inverse perovskite Ba₃PbO; DFT-PBEsol; unit cell volume 158.7 Å³; number of atoms in the cell 5
Zn₂Cd₂SSeTe₂ [Pmm2, orthorhombic]; Stillinger-Weber (force field); volume of the conventional unit cell 217.6 Å³; number of formula units Z 1; volume per atom 27.20 Å³
In₃GaBi₄ [I-42m, tetragonal]; DFT-PBEsol; cell volume 580.6 Å³; number of formula units Z 2
V4AuAlB2 [P-6m2]; DFT (LDA); conventional cell volume (8 atoms) 96.94 Å³; volume per atom 12.12 Å³
CdZnO2 [P3m1]; DFT-PBEsol; volume of the conventional unit cell (4 atoms) 55.51 Å³; volume per atom 13.88 Å³
Ca2Pt5AuAl4 [Cmmm]; PET-OMAD-S (machine-learned potential); volume of the conventional unit cell (Z = 2) 423.8 Å³
Zr₃TiV₆Ir₂ [R3m, rhombohedral]; DFT-PBEsol; cell volume V (hexagonal axes, 36 atoms) 565.8 Å³
AcCuAsH [P3m1, trigonal]; DFT-r2SCAN; cell volume V (4 atoms) 72.20 Å³
Cd₂Sn₂As₃P [C2, monoclinic]; DFT-HSE06; cell volume V 441.8 Å³; number of formula units Z 2; volume per atom 27.61 Å³
LiYS₂ [R-3m, rhombohedral]; DFT (LDA); unit cell volume (hexagonal axes) 227.8 Å³; number of formula units Z 3
Ti₂PdS₆ [P-1, triclinic]; HSE06+D3; volume of the unit cell (9 atoms) 173.1 Å³
rhombohedral phosphorus; PET-OMAD-S (machine-learned potential); volume of the unit cell (hexagonal axes) 89.57 Å³; number of atoms in the cell 6
SnGeS₂ [P2₁/m, monoclinic]; rev-vdW-DF2; cell volume V 180.1 Å³; number of formula units Z 2
IrAsO4 [I41md]; MS-B86bl; cell volume 256.0 Å³; number of atoms in the cell 24; volume per atom 10.67 Å³
HgCdTe₂ [Pnma, orthorhombic]; HSE06+D3; volume of the conventional unit cell (16 atoms) 511.2 Å³
Ta₂Pt [I4/mcm, tetragonal]; optB86b-vdW; volume of the conventional unit cell 210.8 Å³; number of formula units Z 4; volume per atom 17.57 Å³